First-principles data

glassy TaNbAl (atomic ratio Ta:Nb:Al = 59:23:18) by DFT (r2SCAN) (remark: a learned potential made the glass; some cells are partly ordered) => ρ (Kubo-Greenwood, 300 K) 149 μΩ·cm